DFT results

LaHf4N6 (space group Cmcm) by DFT-HSE06 => calculated VBM–CBM gap 0.0 eV
CoHfO3 (space group P63mc) by r2SCAN+U => mass density 8.05 g/cc
PtS2 (space group R-3m), at 600 K by r2SCAN+rVV10 => median vg of heat-carrying phonons along the direction of lowest κ 1.0 km s⁻¹, median phonon scattering time for heat-carrying modes in the direction of poorest heat conduction 39 ps
In3SCl7 (space group P3m1) by r2SCAN+rVV10 => nearest-neighbour bond length d(In–S) 2.50 angstrom, nearest-neighbour bond length d(In–Cl) 2.54 angstrom
CaNi2RhB (space group P4/mmm) by DFT-r2SCAN => abs(CQ) for Ni 8.11 MHz, highest Ni NQR frequency 4.26 MHz, electric field gradient Vzz at Rh -5.56 ×10²¹ V/m², quadrupole asymmetry parameter for rhodium 0.00, electric field gradient Vzz at B -0.14 ×10²¹ V/m², quadrupole asymmetry parameter for boron 0.00
Cs2KInBi2 (space group Ibam) by r2SCAN+rVV10 => convex hull distance ΔE_hull 0.0 meV atom⁻¹, cohesive energy Ec 2.26 eV/atom, mass density 5.26 g/cc, SOC-corrected formation energy -0.554 eV/atom
Rb3PdH5 (space group P4/mbm), H interstitial by r2SCAN with HSE06 band edges => zero-phonon line energy E_ZPL for capture of a hole by the defect with charge -1 2.42 eV, relaxation energy for hole capture in charge state -1 0.79 eV, mean phonon energy Eph for capture of a hole by the -1 charge state 104 meV, crossing-point barrier for nonradiative multiphonon hole capture by the center in charge state -1 0.83 eV, luminescence peak if a centre of charge -1 captures a hole radiatively 1.63 eV, PL FWHM (300 K, hole capture, initial charge -1) 0.69 eV
CsNaPbS2 (space group C2/m) by r2SCAN+rVV10 => electric field gradient Vzz at Cs -6.86 ×10²¹ V/m², quadrupole asymmetry parameter for cesium 0.30, abs(CQ) for Cs 0.569 MHz, highest Cs NQR frequency 0.121 MHz, electric field gradient Vzz at Na 0.67 ×10²¹ V/m², quadrupole asymmetry parameter for sodium 0.65
tetragonal AgInS2(101)/tetragonal CdSiAs2(101), coincidence cell 2 by r2SCAN+rVV10 (remark: this method missed its lab check) => valence-band edge of the film above that of the substrate -0.08 eV, conduction-band edge of the film above that of the substrate -0.40 eV
ordered Ba0.6Ca0.4 (space group R3c) by DFT-r2SCAN => cohesive energy Ec 1.99 eV/atom, mass density 2.81 g/cc
calcite-type indium borate, O interstitial by DD-RSH-CAM => (+1/0) donor level above the valence band 1.95 eV, donor ionization energy (+1/0) 4.45 eV, acceptor ionization energy (0/−1) 4.19 eV, (0/−1) acceptor level below the conduction band 2.20 eV, (−1/−2) double acceptor level above the valence band 4.27 eV, (−1/−2) double acceptor level below the conduction band 2.12 eV
InWO2 (space group C2/m) by r2SCAN+U => mean Bader atomic volume of indium 22.3 Å^3, mean Bader atomic volume of tungsten 13.0 Å^3, mean Bader atomic volume of oxygen 11.9 Å^3